Computed values

formula & space group & theory & result \\
\hline
TaVC & P3m1 & GGA-PBE & unit cell volume 37.72 Å³; number of formula units Z 1 \\
MnGa4 & Im-3m & r²SCAN & unit-cell volume 173.0 Å³; number of atoms in the cell 10 \\
anatase HfO$_2$ & - & LDA & volume of the conventional unit cell (12 atoms) 163.0 Å³ \\
rhombohedral MoCoNi₂O₆ & R3, No. 146 & r2SCAN+U & unit-cell volume (hexagonal axes, 30 atoms) 310.5 Å³ \\
Ti$_2$Ru$_4$PtAl$_3$ & R3m & GGA-PBE & unit cell volume (hexagonal axes, 30 atoms) 423.3 Å³; volume per atom 14.11 Å³ \\
SrMn$_2$Sn$_2$ & I4/mmm & PET-OMat-S (machine-learned potential) & unit cell volume 247.4 Å³; number of formula units Z 2 \\
SiAsH & P2$_1$3 & r²SCAN & unit-cell volume (Z = 4) 208.9 Å³; volume per atom 17.41 Å³ \\
Hg$_2$Be$_4$S$_3$Se$_3$ & P3m1 & MACE-MPA-0+D3(BJ) (machine-learned potential) & volume of the unit cell (12 atoms) 228.2 Å³ \\
Mg$_4$Au$_2$Sn & R$\bar{3}$m & GGA-PBEsol & cell volume (hexagonal axes) 431.9 Å³; number of formula units Z 3 \\
Li$_4$UO$_5$ & I4/m & r²SCAN & unit cell volume 198.7 Å³; number of formula units Z 2; volume per atom 9.933 Å³ \\
B20 MnSi & - & SCAN & unit cell volume (Z = 4) 93.84 Å³ \\
In$_3$P$_2$As & I$\bar{4}$m2 & MACE-MPA-0 (machine-learned potential) & volume of the unit cell (Z = 2) 331.4 Å³ \\
Ca3P2As4I4 & P3m1 & GGA-PBE & unit-cell volume (13 atoms) 465.6 Å³; volume per atom 35.82 Å³ \\
Mn$_4$Rh$_4$Ir$_3$RuSi$_4$ & P$\bar{4}$3m & GGA-PBEsol & cell volume V (Z = 1) 207.6 Å³; volume per atom 12.98 Å³ \\
Ti$_4$C$_3$Bi & R$\bar{3}$m & GGA-PBEsol & cell volume (hexagonal axes, 24 atoms) 306.2 Å³; volume per atom 12.76 Å³ \\
rock salt KH & - & PBEsol+D3 & unit cell volume (Z = 4) 172.7 Å³ \\